Simulation summary

formula	symmetry	theory	result
Ag5AuF4	No. 8	r2SCAN with spin–orbit coupling	spin splitting ΔE_VB 24 meV; conduction-electron spin splitting 12 meV; coefficient α of the linear-in-k spin splitting in the conduction band 0.23 eV Å
Zn3Ga2(SeO3)6	No. 14	r2SCAN with spin–orbit coupling	spin splitting ΔE_VB 0.00 meV; spin-splitting coefficient α_VB 0.00 eV Å; conduction-electron spin splitting 0.00 meV; coefficient α of the linear-in-k spin splitting in the conduction band 0.00 eV Å
AlCl4	No. 2	r2SCAN with spin–orbit coupling	spin splitting ΔE_VB 0.00 meV; spin-splitting coefficient α_VB 0.00 eV Å; conduction-electron spin splitting 0.00 meV; coefficient α of the linear-in-k spin splitting in the conduction band 0.00 eV Å
CsHgAsCl6	No. 149	r2SCAN with spin–orbit coupling	spin splitting ΔE_VB 9 meV; spin-splitting coefficient α_VB 0.05 eV Å; conduction-electron spin splitting 0.00 meV
Ba5Bi2OS	No. 123	r2SCAN with spin–orbit coupling	spin splitting ΔE_VB 0.00 meV; spin-splitting coefficient α_VB 0.00 eV Å; conduction-electron spin splitting 0.00 meV; coefficient α of the linear-in-k spin splitting in the conduction band 0.00 eV Å
lizardite (Mg3Si2O5(OH)4)	No. 157	r2SCAN with spin–orbit coupling	spin splitting ΔE_VB 0.00 meV; conduction-electron spin splitting 0.00 meV
MgB9N	No. 166	r2SCAN with spin–orbit coupling	spin splitting ΔE_VB 0.00 meV; spin-splitting coefficient α_VB 0.00 eV Å; conduction-electron spin splitting 0.00 meV; coefficient α of the linear-in-k spin splitting in the conduction band 0.00 eV Å
AgCuF4	No. 15	r2SCAN with spin–orbit coupling	spin splitting ΔE_VB 0.00 meV; spin-splitting coefficient α_VB 0.00 eV Å; conduction-electron spin splitting 0.00 meV; coefficient α of the linear-in-k spin splitting in the conduction band 0.00 eV Å